BaSrAg2Au2Sn2Se8 [P2], -1% biaxial strain in the (001) plane; DFT-HSE06; d_max from Se to its first coordination shell: 2.561 Å; out-of-plane strain normal to (001): 1.650 %
ordered HgTeSe1.5S0.5 [#8], +0.75% biaxial strain in the (001) plane; r²SCAN+D3(BJ); d_max from Se to its first coordination shell: 2.817 Å; out-of-plane strain normal to (001): -0.376 %